First-principles data

We ran r2SCAN on monoclinic PbCdSSe (space group P2/m) and found that its conventional cell volume (8 atoms) is 199.4 Å³ and its volume per atom is 24.92 Å³.